With r²SCAN, we obtain for Ba2In4GaAl3 intermetallic (space group P-4m2) a 4s-projected electron count per Ga site in the occupied bands of 1.2, a DOS-weighted average of E − EF over occupied Ga 4s states of -6.02 eV, a 4p-projected electron count per Ga site in the occupied bands of 2.2, a DOS-weighted average of E − EF over occupied Ga 4p states of -3.03 eV, a 3p-projected electron count per Al site in the occupied bands of 2.3 and a DOS-weighted average of E − EF over occupied Al 3p states of -2.91 eV.
With r2SCAN+DMFT at 600 K, we obtain for the copper oxide Cu3O4 (space group I4_1/a) a minimum of the magnetic-ion character at the VBM and at the CBM (DMFT, 0 if gapless or if the gap is set by a wide band) of 0.00 %.
With r²SCAN, we obtain for TaPd2Cu intermetallic (space group Pmmn) a density of states at the Fermi level with spin-orbit coupling of 0.46 per eV per atom.
Calculations on the nickel germanide Ni2Ge3 (space group C2/c) with r²SCAN yield a ΔHf of -0.10 eV per atom.
Calculations on the tetragonal Nb4O5(100)/cubic BaO(100) interface with r2SCAN+rVV10 yield a shortest film–substrate distance of 1.94 Å.
Calculations on 2-MnP4 (space group P-1) (at 600 K) with r²SCAN yield an a-axis lattice thermal conductivity of a single 100 nm grain of 18 W/m-K, a κL along b in a single 100 nm grain of 16 W/m-K and an intragrain lattice thermal conductivity along c for a grain size of 100 nm of 16 W/m-K.
Calculations on C4H11NO2Te (space group Pmn21) (at 3 GPa) with HSE06+BSE yield an EB of the lowest-lying direct exciton of 0.879 eV and a real part of the complex refractive index at 589 nm with excitonic effects of 1.966.
Calculations on NiAuZn intermetallic (space group I4mm) with r²SCAN yield a 3d-projected electron count per Ni site in the occupied bands of 9.0, a DOS-weighted average of E − EF over occupied Ni 3d states of -1.43 eV, a 5d-projected electron count per Au site in the occupied bands of 9.7, a DOS-weighted average of E − EF over occupied Au 5d states of -4.98 eV, a 3d-projected electron count per Zn site in the occupied bands of 10 and a DOS-weighted average of E − EF over occupied Zn 3d states of -7.56 eV.
With HSE, we obtain for Lu2CuO4 (space group I4/mmm) an electronic contribution to the dielectric constant of 4.55, a RI of 2.13, an optical birefringence of 0.278, a reflectivity below the band gap of 0.131 and a high-frequency polarizability α∞ of 10.6 Å³ per formula unit.
With PET-OMAD-S (machine-learned potential), we obtain for Ru3P2 (space group P-3m1) a polycrystalline shear modulus in the Voigt-Reuss-Hill approximation of 79.79 GPa, a Young's modulus (Voigt–Reuss–Hill average) of 214.4 GPa, an elastic stiffness coefficient c11 of 359.4 GPa, an elastic stiffness coefficient c12 of 219.8 GPa, an elastic stiffness coefficient c13 of 176.2 GPa and an elastic stiffness coefficient c33 of 254.3 GPa.
With r²SCAN, we obtain for the sodium palladium neptunium selenide NaPdNp2Se4 (space group Cmcm) a nearest-neighbour Pd–Se distance of 2.54 Å, a nearest-neighbour Np–Se distance of 2.87 Å and a nearest-neighbour Na–Se distance of 3.09 Å.
With PBE0, we obtain for a pair made of a vacant O site and Y substituting for Zr (Va_{O}–Y_{Zr}) in ZrSiO4 (space group I4_1/amd) a (+/-) charge transition level above the VBM of 4.06 eV.